Computed values

crystal	symmetry	system	theory	remark	result
Ni2Te3O8	C2/c	-	r2SCAN+U	-	separation of the two highest valence bands in the VBM spin channel 0.00 eV
Ge1 S4 Zn3	#25	-	N12	-	direction-averaged hole mass m_h (harmonic mean) 0.911 m_0
zinc-blende ZnO	-	-1.2% strain applied along the [001] axis	DFT-r2SCAN	-	lowest zone-center optical phonon frequency (negative if imaginary) 385.5 cm⁻¹
Cu1 Pd1 Zn2	#225	-	DFT-r2SCAN	-	formation energy per atom -0.3 eV per atom
Mo4 V4 W5	#12	-	DFT-r2SCAN	-	reflectivity at 450 nm 57 %; reflectivity at 550 nm 56 %; reflectivity at 633 nm 59 %; reflectivity at 650 nm 59 %
Al3 Ho1	#166	-	DFT-r2SCAN	-	C11 135 GPa; C12 35.6 GPa; C13 54.7 GPa; C33 173 GPa; C44 78.0 GPa; C14 -3.0 GPa
O7 Sr2 Ta2	#227	-	r2SCAN+rVV10	-	mass density 7.22 g/cm3; energy above the convex hull of competing phases 53 meV atom⁻¹; cohesive energy per atom 7.01 eV per atom
Al2 Au10 La1	#69	-	DFT-r2SCAN	-	Al 3p electron count per atom (filled states) 2.5; E_F-referenced center of mass of the occupied Al 3p partial DOS -4.76 eV
In1 Ni9 Si2	#123	-	DFT-r2SCAN	-	real part of the relative permittivity at 633 nm -14; imaginary dielectric function ε_2(633 nm) 25
Ba2 Hf1 S4	#139	(101) facet, a half layer of S termination above Ba	r2SCAN+rVV10	-	surface relaxation Δz of the outer S atoms (relative to the slab center, outward positive) 0.09 angstrom
Cu2 Fe4 Sc1 Ti5	#139	-	MACE-MPA-0 (machine-learned potential)	without LO-TO splitting	highest Γ-point phonon frequency 279 cm⁻¹
Ba2NpF8	C2/m	-	DFT-r2SCAN	-	effective valence band density of states (300 K) 1.9e+21 cm^-3; separation of the two highest valence bands in the VBM spin channel 0.10 eV; energy distance to the opposite-spin VBM 2.16 eV